When Ru6Hf2C (Fm-3m, #225) is calculated with MS-B86bl, the volume is 14.0 Å³/atom.